Compound & Space group & Case & Method & Result \\
\hline
Al3CsCu2O6 & P2_1/m, No. 11 & - & DFT-HSE06 & calculated band gap 0.00 eV \\
TiRu7O16 & Immm & neutral O vacancy, site 4e at 0.31 0 0, O-rich & DFT-r2SCAN & ΔEf without atomic relaxation 4.06 eV; net magnetic moment change Δμ 1.1 μB \\